At the DFT-r2SCAN level, La2RhCu2 [C2/m, no. 12] shows an energy above hull of 53 meV/atom, a cohesive energy of 4.61 eV/atom, a states at Fermi level of 0.67 per eV per atom, an unenhanced Sommerfeld coefficient of 7.85 mJ/(mol K²) and a density of 7.43 g/cm³.